GaTi2Hf in #123 by DFT-r2SCAN → width of hyperbolic range 0.00 eV, mean interband ε2 from 800 to 2500 nm 46
Co3N in P-6m2 by DFT-PBEsol → density 8.643 g/cm³, mean distance to the nearest neighbour 2.055 Å, lattice constant a 2.570 Å, lattice constant c 6.408 Å, mean distance from the Co site to its first shell of neighbours 2.324 Å; vs experiment: Co3N (P6322): density 7.884 g/cm³ (X-ray density)
Fe2CaCl8 in #15 by r2SCAN+U+rVV10 → energy above hull 53 meV/atom, density 2.40 g/cm³
TmIn3(100) on top of GdInO3(10-10) by r2SCAN+rVV10 (remark: this method failed a lab check: work of separation) → work of separation 2.32 J/m²
PuK3O4 in #65 by r2SCAN+U → formation energy -2.36 eV per atom
amorphous In38Sn34W18Si10 oxide by r2SCAN+rVV10 (remark: a learned potential made the glass) → density 6.34 g/cm³
Pd(111) on top of Cr2AlC(0001) by r2SCAN+rVV10 → work of separation 5.90 J/m², shortest distance across 2.53 Å, contact potential 0.73 eV
GaAs, defect pair of an oxygen atom occupying an arsenic lattice site and a beryllium atom occupying a gallium lattice site by DFT-HSE06 (remark: the host may rearrange around Be_Ga–O_As(-2); the host may rearrange around O_As(-1)) → binding energy (positive if they attract) (Be_Ga(-1) + O_As(-1) → Be_Ga–O_As(-2)) 0.19 eV
YPd15Bi4 in P4/mmm by DFT-r2SCAN → nearest neighbours (Pd–Pd) 2.86 Å, nearest neighbours (Pd–Bi) 2.87 Å, nearest neighbours (Y–Pd) 2.90 Å
B0.927Ga0.073As in F-43m, random alloy by DFT-r2SCAN → volume 14.3 Å³ per atom
RuFeRbAs2 in #119 by DFT-r2SCAN → formation energy -0.40 eV per atom
PdWHf2 in #123 by DFT-r2SCAN → plasma frequency 4.94 eV, rms Fermi velocity 5.24 ×10⁵ m/s, resistivity times mean free path 11.2 ×10⁻¹⁶ Ω m², lowest plasma frequency 4.02 eV, highest plasma frequency 5.34 eV, resistivity times mean free path along best axis 9.50 ×10⁻¹⁶ Ω m²